Laboratory data

| composition | Sommerfeld coefficient [mJ/(mol K²)], experimental |
|---|---|
| LaCoGe3 | 4.4 |
| Nb0.75V0.25 | 7.65 |
| PuCoGa5 | 77 |
| HfNi2Al (Fm-3m, Heusler) | 10.848 |
| Sr3Ru2O7 (zero magnetic field, low-temperature C/T) | 220 |
| UPt3 | 448 |
| YbCu2Si2 | 125 |
| NbSi2 | 3.45 |
| LaB6 (zone melted, fit 2 to 6 K, 2 to 6 K) | 2.597 |
| Nb0.29Re0.71 (I-43m, α-Mn type) | 3.58 |
| Ti0.95Mo0.05 (α'' martensite, quenched and deformed) | 4.91 |
| URu2Si2 | 130 |
| CeRh2Si2 | 23 |
| Cd (hcp) | 0.69 |
| CeMgZn2 (polycrystal, antiferromagnetic Kondo-lattice compound, fit includes magnon T^3 term) | 18 |
| Yb | 2.92 |
| Cr2GeC (P63/mmc, Cr2AlC type) | 26.12 |
| CeSi1.85 (extrapolated from above magnetic ordering) | 269.6 |
| SrPd2Sb2 (P4/nmm, polycrystal, CaBe2Ge2 type, low-Tc (1.4 K) superconducting phase, minor impurity phase present) | 13.1 |
| U | 10.9 |
| U (α) | 9.8 |
| CePt3Si (normal state, extrapolated from antiferromagnetic region, zero field) | 390 |
| Pt | 6.49 |
| UCd11 (above magnetic ordering temperature) | 840 |